compound	space group	functional	result
Cs2TlBiBr6	P-3m1	r2SCAN+rVV10	cell volume 416.3 Å³; number of formula units Z 1
aluminum tantalate (AlTaO4)	I4_1md	PET-OMat-S (machine-learned potential)	cell volume 254.2 Å³; number of atoms in the cell 24
YCo3Zn2	P6/mmm	DFT-r2SCAN	cell volume (Z = 1) 88.20 Å³
BaNi3	P6_3/mmc	PET-OMat-S (machine-learned potential)	cell volume 157.3 Å³; number of formula units Z 2
VPtGa	F-43m	DFT (LDA)	cell volume 192.2 Å³; number of atoms in the cell 12; volume per atom 16.02 Å³
SrYBS4	P2_1/m	DFT-r2SCAN	cell volume (Z = 2) 293.9 Å³; volume per atom 20.99 Å³
Pb2GaSbO6	Fm-3m	DFT-r2SCAN	cell volume 498.0 Å³; number of formula units Z 4; volume per atom 12.45 Å³
Ti3SbO2	P-3m1	DFT-PBEsol	cell volume (6 atoms) 75.62 Å³
Mg8NiSn2	Immm	DFT-r2SCAN	cell volume (22 atoms) 464.2 Å³; volume per atom 21.10 Å³
barium nickelate (BaNiO3)	P6_3cm	DFT (LDA)	cell volume 376.2 Å³; number of formula units Z 6
Ba2Sr3Pd	C2/m	DFT-HSE06	cell volume 623.8 Å³; number of formula units Z 2
BaZnCdGa2	C2	PET-OMAD-S (machine-learned potential)	cell volume 227.3 Å³; number of atoms in the cell 10